Simulation summary

monoclinic Se4 Sn2 Zr1 (C2/m) by AMSET without the carriers' screening of phonons (r2SCAN's bands fitted to HSE06's, with spin-orbit coupling) → mobility of electrons at 900 K by AMSET 5 cm²/(V s), peak power factor with electrons at 900 K by AMSET 8.9 μW/(cm K²), Seebeck coefficient with 10¹⁹ electrons per cm³ at 900 K by AMSET -482 μV/K, peak figure of merit with electrons at 900 K for an assumed lattice 0.60, mobility of electrons at 900 K by AMSET along the second-best axis 0.0 cm²/(V s), rate at which polar phonons scatter electrons in the pure crystal at 900 K 502.2 per ps